Simulation summary

compound; symmetry; method; result
Zr2Mn2Ge2C; I4/mmm; r²SCAN; cell volume (14 atoms) 216.7 Å³
HfTi2N3; P21/m; LDA; cell volume (Z = 2) 118.5 Å³